DFT results

compound & symmetry & method & result \\
\hline
MgLa2SiO6 & R-3 & TM & cell volume V (hexagonal axes) 330.5 Å³; number of atoms in the cell 30 \\
AlIn$_3$P$_3$Sb & Pmm2 & r2SCAN & volume of the conventional unit cell 210.7 Å³; number of formula units Z 1 \\
Ir$_2$Nd & Fd-3m & r2SCAN & cell volume V (24 atoms) 444.3 Å³; volume per atom 18.51 Å³ \\
RuTiZr$_4$N$_6$ & Amm2 & r2SCAN & conventional cell volume 278.9 Å³; number of formula units Z 2 \\
Al$_2$ZrSr$_2$BaO$_9$ & P-3m1 & HSE12+SOC & unit cell volume 182.5 Å³; number of formula units Z 1; volume per atom 12.17 Å³ \\
Ir$_2$NbZr & Amm2 & PET-OMat-S (machine-learned potential) & unit cell volume (8 atoms) 140.2 Å³ \\
CaO$_4$ & I4$_1$/amd & r2SCAN & unit cell volume 281.8 Å³; number of atoms in the cell 20; volume per atom 14.09 Å³ \\
Mo$_3$Hf$_2$Si$_4$ & P2$_1$/c & r2SCAN & cell volume 276.8 Å³; number of formula units Z 2 \\
La$_4$MgCaSe$_2$S$_4$ & Pm & PET-OMat-S (machine-learned potential) & unit-cell volume 299.5 Å³; number of formula units Z 1 \\
CaAsF & Cmcm & PBEsol & cell volume 213.8 Å³; number of atoms in the cell 12 \\
AcCuTeO6 & P312 & r2SCAN & volume of the unit cell (Z = 1) 125.2 Å³ \\
HgSO$_4$ & F-43m & r2SCAN & cell volume 599.6 Å³; number of atoms in the cell 24 \\
Sc$_2$La$_2$SrO$_7$ & I4/mmm & PBE & volume of the conventional unit cell (24 atoms) 347.3 Å³ \\
In$_2$NiIr$_2$Zr$_3$Mg & Amm2 & r²SCAN+rVV10 & unit cell volume 326.2 Å³; number of formula units Z 2; volume per atom 18.12 Å³ \\
Pb5O4(SO4) & P21/c & HSE06 & volume of the conventional unit cell 1058 Å³; number of atoms in the cell 56; volume per atom 18.89 Å³ \\
ScAg$_2$BO$_4$ & I-4 & r2SCAN & cell volume V 193.6 Å³; number of atoms in the cell 16 \\
TlSc13Te20 & C2/m & r²SCAN+rVV10 & volume of the unit cell (Z = 2) 2137 Å³; volume per atom 31.43 Å³ \\
NiPd3AgCuIn2 & Pm & SevenNet-0 (machine-learned potential) & conventional cell volume (8 atoms) 128.1 Å³ \\
Mg7Zn & Fm-3m & PBEsol+D3 & cell volume (32 atoms) 658.6 Å³ \\
Pd$_3$CaB & P4mm & PBEsol & volume of the unit cell 76.09 Å³; number of formula units Z 1 \\
CeRh4B4 & P42/nmc & r2SCAN & cell volume (Z = 2) 213.3 Å³ \\
Cd2TeS & P-4m2 & PET-OMAD-S (machine-learned potential) & unit cell volume 116.8 Å³; number of formula units Z 1; volume per atom 29.20 Å³ \\
TiSiN2O & Cc & PBE & unit-cell volume (Z = 4) 287.9 Å³; volume per atom 14.39 Å³ \\
Cs4Au2PSb & Amm2 & PET-OMat-S+D3(BJ) (machine-learned potential) & unit cell volume 602.1 Å³; number of formula units Z 2 \\